Within phonons at Γ and the response to a field (r2SCAN+rVV10), PbSc2Te4 in C2/m (temperature: 300, carriers: electrons, doping: 19) is found to have a static dielectric constant used in AMSET of 28.3 and an effective POP energy of 19 meV. Within phonons at Γ and the response to a field (r2SCAN+rVV10), Al2TeSe2 in I41md is found to have a static dielectric constant used in AMSET of 7.7 and an effective POP energy of 35 meV. Within phonons at Γ and the response to a field (r2SCAN+rVV10), ZnSb$_{2}$ in Pna2$_{1}$ (temperature: 600, bands: hse06, carriers: electrons, doping: 19) is found to have a static dielectric constant used in AMSET of 13.5 and an effective POP energy of 19 meV. CdGeP$_{2}$ chalcopyrite was studied in phonons at Γ and the response to a field (r2SCAN), where its static dielectric constant used in AMSET equals 13.2 and its effective POP energy equals 37 meV. CdI2-type SnSe$_{2}$ (temperature: 600, bands: hse06, carriers: electrons, doping: 19) was studied in phonons at Γ and the response to a field (r2SCAN+rVV10), where its static dielectric constant used in AMSET equals 16.6 and its effective POP energy equals 27 meV. Li$_{3}$ScTi$_{4}$Co$_{2}$Ni$_{3}$Ge$_{5}$ in C2 (temperature: 600, bands: hse06, carriers: holes, doping: 21) was studied in phonons at Γ and the response to a field (r2SCAN+rVV10), where its static dielectric constant used in AMSET equals 30.2 and its effective POP energy equals 37 meV. Within phonons at Γ and the response to a field (r2SCAN+rVV10), LiHgI3 in Cmc21 is found to have a static dielectric constant used in AMSET of 10.7 and an effective POP energy of 15 meV. MgCdSb$_{2}$ in P2$_{1}$/c (temperature: 600, bands: hse06, carriers: electrons, doping: 19) was studied in phonons at Γ and the response to a field (r2SCAN+rVV10), where its static dielectric constant used in AMSET equals 22.4 and its effective POP energy equals 15 meV. MgZn$_{3}$Se$_{4}$ in I$\bar{4}$2m was studied in phonons at Γ and the response to a field (r2SCAN), where its static dielectric constant used in AMSET equals 8.7 and its effective POP energy equals 32 meV.